Calculated properties

With r2SCAN+rVV10 and r2SCAN, we obtain for Ba2YInTe5 in Cmc21, no. 36 a strongest infrared line of 130 cm-1, a strongest infrared line's intensity of 411 km/mol, a total infrared intensity of 1586 km/mol and a highest polar longitudinal frequency of 202 cm-1. With r²SCAN, we obtain for SrNiGa6 in P4/mmm, no. 123 a colour CIELAB (L*) of 78, a colour CIELAB (a*) of 3, a colour CIELAB (b*) of -3 and a colour CIELAB (C*) of 5. Calculations on NbMnB2 in Pnma, no. 62 with r²SCAN yield a shear modulus of 178 GPa, a Young's modulus of 434 GPa, a Poisson ratio of 0.22, a density of 7.13 g/cm³, a hydrostatic bulk modulus of 254 GPa and a universal anisotropy index of 0.13. Calculations on a sheet of In2Te5 in C2/m (1 layer) with PET-OMAD-S+D3(BJ) (machine-learned potential) yield a cleavage energy of 0.62 J/m2. With r²SCAN, we obtain for NdMoO4Cl in Pbam, no. 55 a volume of 18.6 Å³/atom. With r²SCAN, we obtain for HfIr4Zn2Ga in P4/mmm, no. 123 a reflectance (450 nm) of 51 %, a reflectance (550 nm) of 46 %, a reflectance (633 nm) of 44 % and a reflectance (650 nm) of 45 %. With r²SCAN, we obtain for Co3Al3Si in R-3m, no. 166 a resistivity times mean free path along worst axis of 10.8 ×10⁻¹⁶ Ω m² and a spin polarisation of current of 28 %. With r²SCAN, we obtain for ZnAl2SeS3 in P1, no. 1 a nearest neighbours (Al–S) of 2.26 Å, a nearest neighbours (Zn–S) of 2.35 Å and a nearest neighbours (Al–Se) of 2.38 Å. Calculations on a Rb2S5(001)/InSe(0001) [P63/mmc] stack with r2SCAN+rVV10 yield a work of separation of 0.215 J/m², a shortest distance across of 3.46 Å and an interface dipole of -0.254 eV. With r²SCAN, we obtain for Rh7B3 in P63mc, no. 186 a phonon-limited resistivity at 300 K along the best direction in r2SCAN, with any correction for spin-orbit coupling of 104.70 μΩ cm. With r2SCAN+rVV10 and r2SCAN, we obtain for Ag2SnTeS2 in Imm2, no. 44 an electron Frohlich coupling of 0.216, an electron polaron binding of 4.6 meV, an electron polaron mass of 0.088 m_e, a hole Frohlich coupling of 0.479, a hole polaron binding of 9.8 meV and a mean longitudinal polar phonon of 21 meV. With r2SCAN with HSE06 band edges, we obtain for a vacant N site in orthorhombic MgSiN2 in Pna21, no. 33 (Wyckoff position 4a at (0.11, 0.16, 0.42), chemical potentials most favourable to the defect) a formation energy with Fermi level in mid gap of 2.34 eV. Calculations on Ti2CN in C2/m, no. 12 (uniaxial [100] strain of -1.5%) with r²SCAN yield a lattice constant a of 9.895 Å, a lattice constant b of 3.038 Å, a lattice constant c of 5.264 Å, a density of 5.187 g/cm³, a mean distance to the nearest neighbour of 2.123 Å and a shortest distance from C to its first shell of neighbours of 2.120 Å. Calculations on Zr6C2N in P-31m with r²SCAN yield a magnetisation of 0.11 T and a spin polarisation at Fermi level of 36 %. Calculations on Ti2FePdSb2 in I-42d, no. 122 with r²SCAN yield a shear modulus of 61.6 GPa, a Young's modulus of 155 GPa, a Poisson ratio of 0.26, a density of 7.57 g/cm³, a hydrostatic bulk modulus of 106 GPa and a universal anisotropy index of 0.02. Calculations on NbCo2B2 in Cmc21 with r²SCAN yield an elastic constant (C44) of 159 GPa, an elastic constant (C55) of 195 GPa and an elastic constant (C66) of 189 GPa. Calculations on NaIn2GaI4 in P2/m, no. 10 (uniaxial [001] strain of -1.5%) with GGA-PBEsol yield a lowest optical phonon at the zone centre (negative if imaginary) of 23.18 cm⁻¹. Calculations on PbZrO4 in P2/c, no. 13 (temperature: 300) with r²SCAN yield a lattice thermal conductivity in its best direction at 300 K by the Boltzmann equation in r2SCAN of 10.59 W/(m K), a mean lattice thermal conductivity with one isotope of each element at 300 K by the Boltzmann equation in r2SCAN of 9.04 W/(m K), a share of the heat-carrying phonons' scattering that is by four-phonon collisions at 300 K by the Boltzmann equation in r2SCAN of 3.6 %, a free path beyond which half of the heat is carried at 300 K by the Boltzmann equation in r2SCAN of 46.1 nm, a lattice thermal conductivity along a at 300 K by the Boltzmann equation in r2SCAN of 9.84 W/(m K) and a lattice thermal conductivity along b at 300 K by the Boltzmann equation in r2SCAN of 6.89 W/(m K). With r²SCAN, we obtain for AcB2O4Br in P-1, no. 2 a formation energy of -2.92 eV/atom. With r2SCAN+rVV10, we obtain for the 119Sn nuclear gamma resonance (NGR) spectrum of Sn4GeS6 in Cc, no. 9 a mean isomer shift against CaSnO3 or SnO2 of 3.47 mm/s. Calculations on Bi3SbTe2 in C2/c with r2SCAN+rVV10 yield a mean Bader basin volume (Bi) of 30.3 Å³, a mean Bader basin volume (Sb) of 32.8 Å³ and a mean Bader basin volume (Te) of 35.9 Å³. With r²SCAN, we obtain for Y4MgRu2Cu in R-3m, no. 166 a field gradient Vzz (Mg) of -0.30 ×10²¹ V/m², a field gradient's asymmetry (Mg) of 0.00, a quadrupole coupling size (Mg) of 1.44 MHz, a highest NQR line (Mg) of 0.431 MHz, a field gradient Vzz (Ru) of -0.64 ×10²¹ V/m² and a field gradient's asymmetry (Ru) of 0.00. With r2SCAN+rVV10, we obtain for NbTi2 in Fd-3m, no. 227 (using the NbV2 cell parameters) a density of states within about 0.2 eV of the Fermi level of 1.766 states/eV per atom. With Eliashberg theory (on r2SCAN's linear response, with PBEsol's spin-orbit correction), we obtain for ScTi2W3C6 in R3m, no. 160 (spin-orbit: if heavy) a superconducting temperature by isotropic Eliashberg theory of 5.1 K, a superconducting temperature by anisotropic Eliashberg theory in r2SCAN, with any correction for spin-orbit coupling of 6.2 K, an electron-phonon coupling λ of 0.69, a logarithmic mean energy of the phonons that couple in r2SCAN, with any correction for spin-orbit coupling of 21.1 meV, a Sommerfeld coefficient γ in r2SCAN, with any correction for spin-orbit coupling of 9.91 mJ/(mol K²) and a London penetration depth without defects in r2SCAN, with any correction for spin-orbit coupling of 101 nm. With HSE06, we obtain for Zr2VZn in P4/mmm a computed band gap of 0.00 eV. Calculations on In8As5Sb3 in R3m, no. 160 with GGA-PBEsol yield a volume of 30.6 Å³/atom. With r2SCAN+rVV10, we obtain for Tl3TcF7 in Cm a net magnetic moment of 0.00 μB/atom. With r²SCAN, we obtain for SrGeO3 in Pm-3m a strongest infrared line of 272 cm-1, a strongest infrared line's intensity of 2898 km/mol, a total infrared intensity of 4529 km/mol and a highest polar longitudinal frequency of 745 cm-1. Calculations on hexagonal antiperovskite Ba3SbN in P63/mmc, no. 194 with HSE06 yield a computed least direct gap of 1.48 eV. With r2SCAN+rVV10 shifted to the HSE06 gap, we obtain for BaPuO2(TeO3)2 in C2/m, no. 12 a refractive index at 589 nm (at 52° from a) of 1.97, a refractive index at 589 nm (along b) of 2.10 and a refractive index at 589 nm (at 31° from c) of 2.15. Calculations on Y2CBr2 in R-3m, no. 166 with r2SCAN+SOC yield a valence spin splitting of 0.00 meV, a valence spin splitting coefficient α of 0.00 eV Å, a conduction spin splitting of 0.00 meV and a conduction spin splitting coefficient α of 0.00 eV Å. With r2SCAN+SOC, we obtain for RuPtCuAl3 in Amm2 a formation energy of -0.56 eV/atom.